DFT results

Formula & Space group & Theory & Shortest Pd–Al bond length [Å] & Shortest Sc–Pd bond length [Å] & Shortest Sc–Pt bond length [Å] \\
\hline
ScPdPtAl & F-43m & r2SCAN & 2.75 & 2.75 & 2.75 \\